First-principles data

r2SCAN run on MnSn2 in I4/mcm finished: nearest neighbours (Mn–Sn) = 2.87 Å, nearest neighbours (Mn–Mn) = 2.89 Å
r2SCAN run on Ba2AuIn4Ga3 in P-4m2 finished: nearest neighbours (In–Ga) = 2.74 Å, nearest neighbours (Au–In) = 2.79 Å, nearest neighbours (Ba–In) = 3.65 Å
r2SCAN run on UAu2Sn in I4/mmm finished: nearest neighbours (Au–Sn) = 3.07 Å, nearest neighbours (U–Au) = 3.07 Å
r2SCAN+rVV10 run on K2PuSnBr8 in P2/m finished: nearest neighbours (Pu–Br) = 2.77 Å, nearest neighbours (Sn–Br) = 2.77 Å, nearest neighbours (K–Br) = 3.15 Å
r2SCAN run on TiNbVIr in F-43m finished: nearest neighbours (Nb–V) = 2.69 Å, nearest neighbours (Ti–Ir) = 2.69 Å, nearest neighbours (Ti–Nb) = 2.69 Å
r2SCAN+rVV10 run on BaTeCl6 in C2/m finished: nearest neighbours (Te–Cl) = 2.54 Å, nearest neighbours (Ba–Cl) = 3.37 Å
r2SCAN+U+rVV10 run on RaFe2I8 in P-1 finished: nearest neighbours (Fe–I) = 2.55 Å, nearest neighbours (Ra–I) = 3.58 Å
r2SCAN run on shandite-type Pd3Pb2Se2 finished: nearest neighbours (Pd–Se) = 2.46 Å, nearest neighbours (Pd–Pb) = 2.99 Å
r2SCAN run on Cu3(P2O7)2 in P21/c finished: nearest neighbours (P–O) = 1.49 Å, nearest neighbours (Cu–O) = 1.83 Å
r2SCAN run on Y3Zn4Ge4 in Immm finished: nearest neighbours (Zn–Ge) = 2.37 Å, nearest neighbours (Y–Ge) = 3.10 Å, nearest neighbours (Y–Zn) = 3.11 Å
r2SCAN+rVV10 run on AgPd4Te8 in F-43m finished: nearest neighbours (Pd–Te) = 2.68 Å, nearest neighbours (Ag–Te) = 2.70 Å
r2SCAN run on Ag2TeO4 in C2/c finished: nearest neighbours (Te–O) = 1.87 Å, nearest neighbours (Ag–O) = 2.15 Å
r2SCAN run on Th11Ru12C18 in I-43m finished: nearest neighbours (C–C) = 1.41 Å, nearest neighbours (Ru–C) = 1.96 Å, nearest neighbours (Th–C) = 2.63 Å, nearest neighbours (Th–Ru) = 3.08 Å
r2SCAN run on Ba2NpO2(PO4)2 in C2/m finished: nearest neighbours (P–O) = 1.51 Å, nearest neighbours (Np–O) = 1.77 Å, nearest neighbours (Ba–O) = 2.65 Å
r2SCAN run on Zr3Rh2Si4 in C2/m finished: nearest neighbours (Rh–Si) = 2.35 Å, nearest neighbours (Zr–Si) = 2.69 Å
r2SCAN run on Sc5SnS4 in I4/m finished: nearest neighbours (Sc–S) = 2.59 Å, nearest neighbours (Sc–Sn) = 2.69 Å
r2SCAN run on AgCrHfS4 in Cm finished: nearest neighbours (Cr–S) = 2.43 Å, nearest neighbours (Hf–S) = 2.52 Å, nearest neighbours (Ag–S) = 2.58 Å
r2SCAN+rVV10 run on KNaAg2Se2 in P-3m1 finished: nearest neighbours (Ag–Se) = 2.62 Å, nearest neighbours (Na–Ag) = 3.07 Å, nearest neighbours (K–Se) = 3.41 Å
r2SCAN run on Cs3NaCd2F9 in P-3m1 finished: nearest neighbours (Cd–F) = 2.15 Å, nearest neighbours (Na–F) = 2.31 Å, nearest neighbours (Cs–F) = 3.11 Å
r2SCAN run on KMgAlF6 in Imma finished: nearest neighbours (Al–F) = 1.79 Å, nearest neighbours (Mg–F) = 1.95 Å, nearest neighbours (K–F) = 2.74 Å
r2SCAN run on SiS2 in Pna21 finished: nearest neighbours (Si–S) = 2.13 Å
r2SCAN+rVV10 run on Zr4TiTe8 in C2/m finished: nearest neighbours (Ti–Te) = 2.81 Å, nearest neighbours (Zr–Te) = 2.87 Å
r2SCAN run on HfZrAgAu in P4mm finished: nearest neighbours (Hf–Au) = 2.86 Å, nearest neighbours (Ag–Au) = 2.91 Å, nearest neighbours (Zr–Ag) = 2.92 Å
r2SCAN+U run on Mn2O3 in Pbca finished: nearest neighbours (Mn–O) = 1.88 Å
r2SCAN run on La3Sc2Ge3 in P6_3/mcm finished: nearest neighbours (La–Ge) = 3.03 Å, nearest neighbours (Sc–Ge) = 3.13 Å
r2SCAN run on NaPmCr2O8 in I-4m2 finished: nearest neighbours (Cr–O) = 1.64 Å, nearest neighbours (Pm–O) = 2.39 Å, nearest neighbours (Na–O) = 2.41 Å
r2SCAN run on NiPd3S4 in P42/m finished: nearest neighbours (Ni–S) = 2.19 Å, nearest neighbours (Pd–S) = 2.34 Å
r2SCAN run on YAu6In in C2/m finished: nearest neighbours (Au–In) = 2.86 Å, nearest neighbours (Au–Au) = 2.91 Å, nearest neighbours (Y–Au) = 2.97 Å
r2SCAN run on NiRh4Zn2Sn in P4/mmm finished: nearest neighbours (Ni–Rh) = 2.59 Å, nearest neighbours (Rh–Zn) = 2.59 Å, nearest neighbours (Rh–Sn) = 2.66 Å
r2SCAN run on Sr2MgPd4Ge3 in P-4m2 finished: nearest neighbours (Pd–Ge) = 2.53 Å, nearest neighbours (Mg–Pd) = 2.62 Å, nearest neighbours (Sr–Pd) = 3.33 Å
r2SCAN+rVV10 run on AgPb3Br6Cl2 in C2/m finished: nearest neighbours (Ag–Br) = 2.65 Å, nearest neighbours (Pb–Cl) = 2.88 Å
r2SCAN+rVV10 run on C3H9ClOPdS in P2_1/c finished: nearest neighbours (H–C) = 1.09 Å, nearest neighbours (O–S) = 1.48 Å, nearest neighbours (Pd–C) = 2.03 Å, nearest neighbours (Pd–Cl) = 2.38 Å